1. Ag₆MgS₄ [P4₂/nmc]: r²SCAN valence-band separation E_v1 − E_v2 0.15 eV
2. Ba2MgZn4Si3 [P-4m2]: r²SCAN incompressibility 58 GPa
3. CsCl-type CaPd [Pm-3m], (110) surface, 14.7 Å film: r²SCAN+D3(BJ)-ATM electronic DOS in a window of about ±0.2 eV centered on the Fermi energy 0.351 states/eV per atom
4. Sr₂YScSe₄ [P2/m]: r²SCAN+rVV10 Im ε_inter at ħω = 3 eV 0.56, Im ε_inter at ħω = 5 eV 6.3
5. amorphous Zn46Ga34Hf20 oxide: r²SCAN (remark: a learned potential made the glass) static relative permittivity 12.926
6. cubic Ti₃InN(110) on hexagonal WS₂(0001): r²SCAN+rVV10 (remark: this method failed a lab check: work of separation) ideal work of separation 1.80 J/m^2
7. TaMoNiAl₉ [R3]: r²SCAN mean atomic volume 15 Å^3/atom
8. V₃Mo₃Ru [P2₁/m]: r²SCAN V 3d partial density of states at the Fermi level per eV per V atom 0.61, Mo 4d partial density of states at the Fermi level per eV per Mo atom 0.34, Ru 4d partial density of states at the Fermi level per eV per Ru atom 0.33